Simulation summary

MgNi4O8 in R-3m was studied in r2SCAN+U, where its computed E_g equals 0.8 eV.
orthorhombic Cs2BiWO4(PO4) in #73 was studied in r2SCAN with spin–orbit coupling, where its spin-splitting energy ΔE (VB) equals 0.00 meV, its spin-splitting coefficient α_VB equals 0.00 eV Å, its spin-orbit-induced spin splitting in the conduction band equals 0.00 meV and its coefficient α of the linear-in-k spin splitting in the conduction band equals 0.00 eV Å.